Computed values

We ran DFT (r2SCAN) on Tm2Pd2In in P4/mbm and found that its modulus of rigidity (G) is 38.8 GPa, its Young modulus is 103 GPa, its Poisson's ratio σ is 0.33, its mass density is 10.5 g/cm³, its bulk modulus is 98.6 GPa and its elastic anisotropy index Aᵁ is 0.19.

When Ca2CdAs2 in Cmc2_1 is calculated with r²SCAN+rVV10 and r²SCAN, the average energy of the polar longitudinal-optic modes is 27 meV.

When KOsF8 in P4/nmm is calculated with DFT (r2SCAN), the T_N is 5.4 K, the T_ord (mean field) is 12 K, the T_CW is -9.1 K, the magnon energy bandwidth is 6.8 meV, the fastest spin-wave speed is 4.1 km/s and the lowest spin-wave speed c_min is 1.2 km/s.

We ran r²SCAN+U on Rb2WF7 in C2/c and found that its Rb 4p orbital occupancy per atom is 6.0, its centre of gravity of the occupied Rb 4p states with respect to the top of the valence band is -9.65 eV, its W 5d orbital occupancy per atom is 2.9, its centre of gravity of the occupied W 5d states with respect to the top of the valence band is -5.55 eV, its F 2p orbital occupancy per atom is 5.6 and its centre of gravity of the occupied F 2p states with respect to the top of the valence band is -4.63 eV.

When NaTi3Bi5 in P6/mmm is calculated with r²SCAN+rVV10, the spectral position of the reflectivity minimum is 660 nm and the reflectivity at the dip wavelength is 40 %.

We ran DFT (r2SCAN) on EuGa2Al2 in I4/mmm and found that its real part ε_1 of the complex permittivity for 633 nm light is 7.7 and its imaginary part of the dielectric function at 633 nm is 21.

We ran hybrid DFT (HSE06) on Rb3CeBr6 in P2_1/c and found that its calculated E_g is 4.8 eV.

We ran r²SCAN+rVV10 on Cd2TeS in I-42d (at 300 K) and found that its wavenumber below which modes carry 50% of the heat in a polycrystal with 100 nm grains is 33 cm^-1 and its wavenumber below which modes carry 90% of the heat in a polycrystal with 100 nm grains is 92 cm^-1.

We ran DFT (r2SCAN) on double perovskite Ba2InTaO6 and found that its hull distance is 0.0 meV per atom, its crystal binding energy relative to isolated atoms is 6.13 eV/atom, its mass density is 7.73 g/cm³ and its formation energy with SOC is -2.978 eV/atom.

When LaThB4C2 in R-3m is calculated with DFT (PBEsol), the mass density is 7.38 g/cm³, the energy relative to competing phases is 0 meV per atom and the density of states at the Fermi energy is 0.23 per eV per atom.

We ran r²SCAN + spin-orbit coupling on p-type transport in Li2CN2 in I4/mmm and found that its peak relaxation-time-normalized power factor at 300 K is 15 ×10¹⁰ W/(m K² s), its peak relaxation-time-normalized power factor at 600 K is 38 ×10¹⁰ W/(m K² s) and its peak relaxation-time-normalized power factor at 900 K is 62 ×10¹⁰ W/(m K² s).

We ran DFT (r2SCAN) on SrNb2O4 in Pbcm (at 300 K) and found that its single-grain lattice thermal conductivity κ_l (a axis, 100 nm grain) is 19 W/mK, its phonon thermal conductivity in the b direction inside one 100 nm grain is 4.9 W/mK and its phonon thermal conductivity in the c direction inside one 100 nm grain is 17 W/mK.

When ZrTaMn2 in P4/mmm is calculated with DFT (r2SCAN) (remark: metallic, and in good metals electrons carry most of the heat), the B/G ratio is 2.37, the longitudinal speed of sound is 5.31 km/s, the transverse sound velocity is 2.76 km/s, the mean sound velocity v_m is 3.09 km/s, the T_D is 372 K and the minimal lattice thermal conductivity (k_min) is 0.99 W/mK.

When AcCl3(11-20) covered by YF3(010) is calculated with r²SCAN+rVV10, the ideal work of separation (W_sep) is 0.35 J m-2, the shortest film–substrate distance is 2.46 Å and the interfacial dipole is -0.54 eV.

We ran DFT (r2SCAN) on hexagonal WSi2 and found that its square root of the per-axis mean-square displacement (MSD) of W at 298 K is 0.046 Å and its square root of the per-axis mean-square displacement (MSD) of Si at 298 K is 0.060 Å.

When a substitutional S impurity at the P site in RbK2P in Fm-3m (1 in 8) is calculated with hybrid DFT (HSE06) (remark: doubtful), the substitution energy is -0.7 eV.

When RbCuZnSe2 in Cmme is calculated with r²SCAN+rVV10, the energy separation ΔE to the next valence band is 0.24 eV.

When K3BrCl2 in Immm is calculated with optB86b-vdW, the net magnetic moment μ is 0.0 μB/atom.

When InGa3BSb5 in R3m is calculated with DFT (r2SCAN), the lowest ω_opt(Γ) (< 0 if imaginary) is 31.00 cm^-1.

When CdAsP in C2 is calculated with r²SCAN+rVV10, the κ_L along the highest-κ direction at 300 K (r2SCAN, BTE) is 5.43 W/mK.

We ran r²SCAN+rVV10 on a (1 0 0)-oriented surface of La2OSe2 in Cmc2_1 (6.2 Å film) and found that its surface IP is 4.6 eV.

When Si–B–O glass (28.2 at.% Si, 6.2 at.% B and 65.6 at.% O) is calculated with r²SCAN+rVV10 (remark: a learned potential made the glass), the ρ is 2.126 g/cm³, the Young modulus is 55.777 GPa, the mean cationic coordination number ⟨CN⟩ is 3.814, the average bond length d_avg is 1.583 Å and the per-atom formation energy is -2.897 eV/atom.

We ran r²SCAN+rVV10 on BaLa2Se4 in Cmcm and found that its hull distance is 39 meV per atom, its crystal binding energy relative to isolated atoms is 5.41 eV/atom and its mass density is 5.35 g/cm³.

We ran r²SCAN+rVV10 on YVO4(100) covered by Pm(0001) (remark: this method failed a lab check: work of separation) and found that its ideal work of separation (W_sep) is 2.01 J m-2.